According to DFT-r2SCAN, Sc$_{15}$RhC$_8$ (P3m1, #156) has a unit cell volume (24 atoms) of 421.0 Å³. At the PBE+D4 level, boron antimonide (BSb) (F$\bar{4}$3m, #216) shows a unit cell volume of 143.4 Å³ and a number of atoms in the cell of 8. According to MACE-MPA-0 (machine-learned potential), ZrSiS (P4/nmm) has a unit cell volume of 100.9 Å³ and a number of formula units Z of 2. At the DFT-PBEsol level, Co$_2$Pt$_4$Ni$_3$ (C2/m, #12) shows a unit cell volume of 229.2 Å³, a number of formula units Z of 2 and a volume per atom of 12.74 Å³. At the DFT-r2SCAN level, SrSnP2O8 (C2/m) shows a unit cell volume of 319.6 Å³ and a number of formula units Z of 2. According to DFT-PBEsol, CaAg$_2$Se$_4$ (I4$_1$/a, #88) has a unit cell volume of 670.0 Å³ and a number of atoms in the cell of 28. According to r²SCAN+rVV10, K$_3$AsSe$_3$ (P2$_1$3, #198) has a unit cell volume (28 atoms) of 894.6 Å³ and a volume per atom of 31.95 Å³. At the r²SCAN+rVV10 level, CdSnO$_2$ (P4mm, #99) shows a unit cell volume (4 atoms) of 66.56 Å³. According to DFT-r2SCAN, ZnTeO$_4$ (Pbcn, #60) has a unit cell volume of 269.3 Å³ and a number of formula units Z of 4. At the MS2 level, L10 PtZn (P4/mmm, #123) shows a unit cell volume (2 atoms) of 27.76 Å³. At the r²SCAN+rVV10 level, TlAl3(BO3)4 (C2/c) shows a unit cell volume (80 atoms) of 711.2 Å³ and a volume per atom of 8.890 Å³. According to DFT-PBEsol, CoGe$_4$ (Ccce, #68) has a unit cell volume (Z = 4) of 316.5 Å³ and a volume per atom of 15.82 Å³. According to r²SCAN+D3(BJ), carbon dioxide (CO$_2$) (C2/c, #15) has a unit cell volume (12 atoms) of 183.1 Å³. According to r²SCAN+U, Cu$_2$FeF$_6$ (P2$_1$/c, #14) has a unit cell volume (36 atoms) of 416.5 Å³. At the DFT-PBEsol level, MoWRu$_6$Ge$_8$ (R3, #146) shows a unit cell volume (hexagonal axes) of 689.1 Å³ and a number of formula units Z of 3. At the DFT-r2SCAN level, Sc$_4$Y$_4$As$_4$BiSb$_3$ (R3m, #160) shows a unit cell volume (hexagonal axes) of 1209 Å³ and a number of formula units Z of 3. At the DFT-r2SCAN level, Sc$_3$Sb$_2$N$_2$ (P$\bar{3}$m1, #164) shows a unit cell volume (7 atoms) of 130.3 Å³. According to DFT-r2SCAN, CuAu-ordered Ga$_2$AsP (P$\bar{4}$m2, #115) has a unit cell volume of 86.74 Å³ and a number of formula units Z of 1. At the PET-OMAD-S (machine-learned potential) level, Cu$_3$BiSe$_4$ (C2/m, #12) shows a unit cell volume of 315.1 Å³, a number of formula units Z of 2 and a volume per atom of 19.69 Å³. According to DFT-r2SCAN, GaB$_2$As$_3$ (Imm2, #44) has a unit cell volume of 196.4 Å³ and a number of formula units Z of 2. According to DFT-r2SCAN, Y2IrNi (Amm2) has a unit cell volume (Z = 2) of 166.7 Å³. At the PBEsol+U level, Cu$_2$SnSiO$_6$ (Pmm2, #25) (remark: not the ground state; doubtful: it relaxed to a cell whose proportions differ from the given one's by over 8%) shows a unit cell volume of 117.0 Å³ and a number of formula units Z of 1. According to SevenNet-l3i5+D3(BJ) (machine-learned potential), Mg2GeSiO6 (Cc) has a unit cell volume (40 atoms) of 456.9 Å³. At the DFT-r2SCAN level, CdSnPSb (I2$_1$2$_1$2$_1$, #24) shows a unit cell volume of 479.0 Å³ and a number of atoms in the cell of 16. At the DFT (LDA) level, C$_7$H$_8$N$_2$O$_2$ (P$\bar{1}$, #2) shows a unit cell volume (Z = 2) of 323.9 Å³ and a volume per atom of 8.524 Å³. According to PET-OMAD-S (machine-learned potential), PdAgZn$_2$ (Fm$\bar{3}$m, #225) has a unit cell volume (16 atoms) of 229.1 Å³. At the DFT-PBE level, In2Ni12TbZn (Pmm2) shows a unit cell volume of 210.7 Å³ and a number of formula units Z of 1. At the r²SCAN+rVV10 level, Cs$_2$CaCuBr$_5$ (Cmc2$_1$, #36) shows a unit cell volume (36 atoms) of 1250 Å³. According to DFT-r2SCAN, Sr4ZrPb3O12 (P-1) has a unit cell volume of 289.9 Å³ and a number of atoms in the cell of 20. At the PET-OMat-S (machine-learned potential) level, Hf$_3$MoC$_2$Si$_2$ (P3m1, #156) shows a unit cell volume of 118.6 Å³ and a number of formula units Z of 1. At the DFT-PBEsol level, BaSr5Si2O10 (Fmm2) shows a unit cell volume of 1042 Å³ and a number of formula units Z of 4. At the rev-vdW-DF2 level, alpha-mercurous molybdate shows a unit cell volume of 462.6 Å³ and a number of atoms in the cell of 28.